According to r2SCAN+rVV10, C$_9$H$_{18}$N$_2$O$_3$S (space group P2$_1$) has an electron effective mass of 20.00 electron masses.